Simulation summary

Within GGA-PBE, alpha-Sn (Fd-3m) is found to have a unit cell volume of 297.5 Å³, a number of atoms in the cell of 8 and a volume per atom of 37.19 Å³.
Within PET-OMat-S (machine-learned potential), MgYPt$_{2}$Si$_{2}$ (P$\bar{3}$m1, #164) is found to have a unit cell volume of 106.3 Å³ and a number of atoms in the cell of 6.
ReSTe (F-43m) was studied in GGA-PBEsol, where its cell volume equals 1009 Å³ and its number of atoms in the cell equals 48.
Within rigid-ion Morse (force field), BaSiO3 (P212121) is found to have a conventional cell volume of 329.2 Å³ and a number of atoms in the cell of 20.
BaPt$_{2}$SnBi (P2$_{1}$/m, #11) was studied in r²SCAN+rVV10, where its unit cell volume (Z = 2) equals 249.0 Å³.
Within GGA-PBEsol, MgCd$_{2}$ZnTe$_{4}$ (P$\bar{4}$2m, #111) is found to have a unit cell volume of 259.2 Å³ and a number of atoms in the cell of 8.
Within GGA-PBE, NaZnP (P4/nmm, #129) is found to have a unit cell volume (6 atoms) of 114.5 Å³.
Sr$_{2}$OsO$_{5}$ (C2/m, #12) was studied in r²SCAN, where its unit-cell volume (32 atoms) equals 426.2 Å³.